- S4 Se2 Zr3 [Cm]: HSE06 (remark: doubtful: it includes the strain energy of another functional's geometry) heat of formation -1.68 eV/atom
- H6 Na2 O6 Sn1 [R-3]: r²SCAN+rVV10 5s-projected electron count per Sn site in the occupied bands 0.7, occupied Sn 5s band center relative to the valence band maximum -6.29 eV, 5p-projected electron count per Sn site in the occupied bands 1.0, occupied Sn 5p band center relative to the valence band maximum -3.77 eV, 2p-projected electron count per O site in the occupied bands 5.1, occupied O 2p band center relative to the valence band maximum -2.10 eV
- Ga4 S1 Se3 [P6_3mc], +2.4% biaxial (0001) strain at constant perpendicular cell length: r²SCAN+D3(BJ) lowest Γ-point phonon frequency excluding acoustic modes (imaginary reported as negative) 11.52 cm^-1
- wurtzite-stannite Cu2ZnGeS4 [Pmn21], Ir substituting for Zn, 1 in 4: PBEsol (remark: doubtful: the moment doesn't fit the electron count, so bands are partly filled on this k-mesh) total spin magnetic moment of the cell 0.617 μ_B, maximum site-projected spin moment 0.206 μ_B
- Bi2 Pb1 Rb2 Sn1 [P3m1]: r²SCAN+rVV10 conduction-band effective mass parallel to the ab plane 0.34 m₀, electron mass parallel to the c-axis 0.39 m₀
- Fr2ZrW3O12 [C2], interstitial H: r²SCAN with HSE06 band edges (remark: further charges may be stable) ZPL for capture of a valence-band hole (initial charge state 0) 3.46 eV, lattice relaxation energy for hole capture by the 0 charge state 0.74 eV, mean phonon energy Eph for capture of a hole by the 0 charge state 89 meV, Huang–Rhys factor (lower bound) for hole capture in the 0 charge state 8.3, classical nonradiative hole-trapping barrier (defect charge 0 before capture) 2.49 eV, luminescence band maximum for radiative capture of a hole by the defect with charge 0 2.72 eV
- Bi2 K3 Na3 [Cm]: HSE06 calculated Eg 0.37 eV
- Ag1 Lu1 Se2 [P-3m1]: r2SCAN dNN(Lu–Se) 2.81 Å, dNN(Ag–Se) 2.90 Å
- Hf2 S1 [P6_3/mmc]: r2SCAN S11 + S12 at 0 K 4.06 1/TPa, elastic compliance S13 at 0 K -1.28 1/TPa, elastic compliance S33 at 0 K 4.33 1/TPa
- MgZr2CN2 [R3m]: HSE06 calculated min. direct gap 2.00 eV
- CsTlNiF6 [Imma]: r²SCAN+U size of the spin moment per nickel atom with spin-orbit interaction included 1.73 μ_B
- rock-salt YN [Fm-3m], N 1s core level, reference: TiN, in space group 225: r2SCAN binding energy relative to the valence band maximum 394.64 eV, shift in binding energy -2.53 eV, initial-state contribution to the binding energy shift -2.84 eV, final-state screening contribution to the chemical shift 0.31 eV